Computed values

When tetragonal PdCu₄Au₅ in P4/mmm is calculated with r²SCAN, the mean interband ε″ (800–2500 nm) is 20.

When KGa2VO6 in C2/c is calculated with r²SCAN, the avg. Bader charge (K) is 0.87 e, the avg. Bader charge (Ga) is 2.00 e, the avg. Bader charge (V) is 2.28 e and the avg. Bader charge (O) is -1.19 e.

We ran LDA on the (101) surface of NaPoSe2 in I41/amd (16.0 Å film) and found that its E_vac − EF is 4.14 eV.

We ran r²SCAN on Ca2BiAlO6 in P21/c (at 300 K) and found that its 3rd-order/2nd-order force ratio in percent for thermal displacements with classical statistics is 16, its 100 × τ_4ph⁻¹/τ_total⁻¹ for heat-carrying modes is 8 and its coherences' conductivity κC as a percentage of total lattice thermal conductivity is 11.